Within DFT-r2SCAN, TlClO3 (R3m) is found to have a Fröhlich α (electrons) of 5.67, a dimensionless Fröhlich hole–phonon coupling constant of 12.9 and an effective LO phonon energy ħω_LO of 22 meV. a (010)-oriented C16H15CdClN2O2S surface (P-1) (terminated by H over H (out of CH), C (out of CH), H, 3 H, H and 3 C) was studied in r2SCAN+rVV10, where its scalar surface stress ½ Tr f (positive if tensile) equals 0.0 N/m. Within r2SCAN+rVV10, a film of cubic VN (100) on cubic Na2Se (111) is found to have a minimum atom–atom distance between film and substrate of 2.56 Å and a potential step due to the interface dipole of 0.89 eV. Within r2SCAN+rVV10 with HSE06 band edges, Se vacancy in Sr6SeS5 (C2/m) (remark: further charges may be stable) is found to have a (2+/1+) thermodynamic transition level above the valence band edge of 1.52 eV, a (2+/1+) thermodynamic transition level below the conduction band edge of 1.83 eV, a (1+/0) thermodynamic transition level above the valence band edge of 2.83 eV and a (1+/0) thermodynamic transition level below the conduction band edge of 0.52 eV.